Computed values

[SevenNet-0 (machine-learned potential)] CoPdP (cobalt palladium phosphide) (P4/nmm, #129): unit cell volume (6 atoms) = 76.49 Å³, volume per atom = 12.75 Å³
[revTPSS] ScCo₃B₂ (scandium cobalt boride) (P6/mmm, #191): volume of the unit cell (6 atoms) = 59.81 Å³, volume per atom = 9.968 Å³
[MS2] AlB2-type YSi₂: cell volume (Z = 1) = 56.30 Å³, volume per atom = 18.77 Å³
[r2SCAN] Ag-Zn-Al compound AgZn₂Al (I4̄m2, #119): cell volume = 123.5 Å³, number of atoms in the cell = 8
[LDA] Hf-Sc-Zn compound HfSc₂Zn₃ (P4/mmm, #123): unit cell volume (6 atoms) = 100.6 Å³
[r2SCAN] GdV₃O₆ (gadolinium vanadium oxide) (C2/m, #12): cell volume V (20 atoms) = 240.8 Å³
[vdW-DF-C09] BaSrZnMoO₆ (F4̄3m, #216): volume of the conventional unit cell (40 atoms) = 512.1 Å³, volume per atom = 12.80 Å³
[PET-OMAD-S (machine-learned potential)] Ru7Rh (P-6m2): cell volume = 106.6 Å³, number of formula units Z = 1, volume per atom = 13.32 Å³
[PBEsol] orthorhombic PdSn: conventional cell volume = 151.6 Å³, number of atoms in the cell = 8
[PET-OMat-S (machine-learned potential)] MgGeV2O8 (Amm2): unit-cell volume = 284.9 Å³, number of formula units Z = 2
[PBEsol] Zr-Ga compound Zr₂Ga (I4/mcm, #140): cell volume (Z = 4) = 236.8 Å³
[r2SCAN] Ac₂O₂S (I4/mmm, #139): volume of the unit cell (Z = 2) = 218.0 Å³
[LDA] Mg₂Cd₂ZnHgTe₆ (P1, #1): cell volume V (24 atoms) = 760.3 Å³, volume per atom = 31.68 Å³
[HSE06] Sc-Co-In compound Sc₂CoIn (Cmmm, #65) (remark: doubtful: it relaxed to a cell whose proportions differ from the given one's by over 8%): unit cell volume = 156.3 Å³, number of formula units Z = 2, volume per atom = 19.54 Å³
[r²SCAN+rVV10] Mn-Co-Ga compound MnCo₅Ga₂ (I4/mmm, #139): unit cell volume = 183.8 Å³, number of formula units Z = 2, volume per atom = 11.49 Å³
[PBEsol] CaMgCu (Pbcm): volume of the conventional unit cell = 268.0 Å³, number of formula units Z = 4, volume per atom = 22.34 Å³
[rVV10] V₂Se (vanadium selenide) (P4/nmm, #129): conventional cell volume = 98.36 Å³, number of atoms in the cell = 6
[PET-MAD-S 1.6 (machine-learned potential)] GeSi₃ (P4̄m2, #115): unit-cell volume = 83.01 Å³, number of formula units Z = 1
[PBEsol] YGeTaO6 (P312): volume of the unit cell (9 atoms) = 109.0 Å³
[r2SCAN] CsCl-type GdCd: unit-cell volume (Z = 1) = 53.06 Å³
[PBEsol] SrCu₂BiF₈ (strontium copper bismuth fluoride) (P1̄, #2): unit cell volume = 171.8 Å³, number of atoms in the cell = 12
[r2SCAN] TaNbSi (tantalum niobium silicide) (P4/mbm, #127): volume of the unit cell (Z = 4) = 193.9 Å³
[r2SCAN] Mn3FeAs2 (P-4m2): volume of the unit cell (6 atoms) = 90.48 Å³
[r²SCAN+U] Cu2CoB2O6 (P21/c): unit cell volume = 439.1 Å³, number of formula units Z = 4, volume per atom = 9.980 Å³